Computed values

According to phonons alone in r²SCAN, at 300 K, SrNiAl4Si2 (R-3m) (spin-orbit: if heavy) has a phonon-limited electrical resistivity at 300 K (r2SCAN, including any spin-orbit correction) of 26.87 uOhm cm and a r2SCAN electron mean free path at 300 K, including any spin-orbit correction of 8.3 nm.